Computed values

Compound; Space group; Method; Result
tetragonal intermetallic OsGa3; P4_2/mnm; GGA-PBE; volume of the conventional unit cell (Z = 4) 293.6 Å³
L10 NiFe; P4/mmm; EAM (force field); "cell volume V 22.67 Å³; number of formula units Z 1; volume per atom 11.33 Å³"
trigonal InBiCl6 (indium bismuth chloride); P312; HSE06+D3; unit cell volume (8 atoms) 244.7 Å³
cubic intermetallic TaRe; Pm-3m; PET-OMAD-S (machine-learned potential); conventional cell volume (Z = 1) 31.84 Å³
BiRhS; P213; r²SCAN; unit cell volume (12 atoms) 236.4 Å³
monoclinic C8H6S2; P2_1/c; rVV10; "volume of the conventional unit cell (Z = 2) 365.4 Å³; volume per atom 11.42 Å³"
hexagonal intermetallic SrAg5; P6/mmm; GGA-PBEsol; "cell volume 125.5 Å³; number of atoms in the cell 6; volume per atom 20.91 Å³"
rhombohedral Y2Te3 (yttrium sesquitelluride); R-3m; r2SCAN+rVV10; "volume of the unit cell (hexagonal axes) 518.5 Å³; number of formula units Z 3; volume per atom 34.57 Å³"
MgY2In; Fm-3m; r2SCAN-L; cell volume (16 atoms) 420.0 Å³
monoclinic CaLa3Pt2Si2 (calcium lanthanum platinum silicide); Pm; GGA-PBEsol; "conventional cell volume 196.6 Å³; number of atoms in the cell 8; volume per atom 24.58 Å³"
rhombohedral LaInSc2O6 (lanthanum indium scandium oxide); R3; RPBE; "unit cell volume (hexagonal axes) 450.1 Å³; number of formula units Z 3"
tetragonal intermetallic Ta3Cu5; P4/mmm; r²SCAN; "conventional cell volume 112.1 Å³; number of formula units Z 1"
CdZnSe2; R3m; PET-OMAD-S+D3(BJ) (machine-learned potential); "volume of the conventional unit cell (hexagonal axes) 292.5 Å³; number of formula units Z 3"
orthorhombic Y3SbSe2; Immm; HSE; "unit cell volume 307.9 Å³; number of formula units Z 2"
orthorhombic BaSr4O5 (barium strontium oxide); Immm; MACE-MPA-0+D3(BJ) (machine-learned potential); "conventional cell volume 358.9 Å³; number of formula units Z 2"
Sn7Ge7Si2; P3m1; GGA-PBEsol; "volume of the conventional unit cell 437.8 Å³; number of formula units Z 1"